DFT results

compound & space group & case & functional & remark & result & observed \\
\hline
Ca5P8 & C2/m & C on P's site, site 4i at 0.45 0 0.34 & r2SCAN with HSE06 band edges & further charges may be stable & (+/-) level relative to the valence band maximum 0.78 eV; (+/-) level's depth below the conduction band minimum 1.10 eV & - \\
Mg2NbN3 & C2/c, No. 15 & H interstitial defect & DD-RSH-CAM & - & (+/-) level relative to the valence band maximum 2.35 eV; (+/-) level's depth below the conduction band minimum 0.44 eV & - \\
ZnBe3Te4 & P-43m, No. 215 & Al on the Be site & DD-RSH-CAM & - & (+/-) level relative to the valence band maximum 2.55 eV; (+/-) level's depth below the conduction band minimum 0.46 eV & - \\
a-In0.1429Ga0.1429Zn0.1429O0.5714 & - & C on the Ga site, mean over sites & HSE & this method failed its lab check; a learned potential made the glass; often metastable & (+/-) level relative to the valence band maximum 3.35 eV; (+/-) level's depth below the conduction band minimum -0.63 eV & - \\
K3OI & Pm-3m & interstitial O & r2SCAN+rVV10 with HSE06 band edges & further charges may be stable & (0/-) level relative to the valence band maximum 1.84 eV; (0/-) level's depth below the conduction band minimum 0.53 eV; (-/2-) level relative to the valence band maximum 2.11 eV; (-/2-) level's depth below the conduction band minimum 0.26 eV & - \\
Ba2Si3O8 & P21/c & P on Si's site, site 4e at 0.15 0.18 0.39 & DD-RSH-CAM & - & (+/-) level relative to the valence band maximum 6.97 eV; (+/-) level's depth below the conduction band minimum 1.78 eV & - \\
SrMgP3O2N5 & P21/c, No. 14 & C on the N site, site 4e at 0.32 0.02 0.7 & HSE & - & (+/0) level relative to the valence band maximum 0.50 eV; (+/0) level's depth below the conduction band minimum 5.11 eV; (0/-) level relative to the valence band maximum 2.08 eV; (0/-) level's depth below the conduction band minimum 3.54 eV & - \\
SrGa2O4 & P21, No. 4 & F on the O site, site 2a at 0.09 0.48 0.73 & r2SCAN with HSE06 band edges & further charges may be stable & (+/-) level relative to the valence band maximum 4.29 eV; (+/-) level's depth below the conduction band minimum 0.52 eV & - \\
4H-Ge & P63/mmc, No. 194 & Ga substitutional, site 4f at 1/3 2/3 0.16 & r2SCAN with HSE06 band edges & - & (0/-) level relative to the valence band maximum 0.02 eV; (0/-) level's depth below the conduction band minimum 0.55 eV & Ge (Fd-3m): defect level above the valence band 0.011 eV (for Ga, shallow acceptor), defect level above the valence band 10.97 meV (single crystal, for Ga, acceptor) \\
cubic In2O3 & - & pair made of the O vacancy and F on the O site & r²SCAN & - & (3+/2+) level relative to the valence band maximum 1.32 eV; (2+/+) level relative to the valence band maximum 1.48 eV & - \\
β-Si3N4 & P63/m & S on N's site, site 2c at 1/3 2/3 0.25 & HSE & - & (+/-) level relative to the valence band maximum 3.93 eV; (+/-) level's depth below the conduction band minimum 1.84 eV & - \\
rutile GeO2 & P42/mnm & C on O's site & HSE & further charges may be stable & (0/-) level relative to the valence band maximum 2.13 eV; (0/-) level's depth below the conduction band minimum 1.62 eV & - \\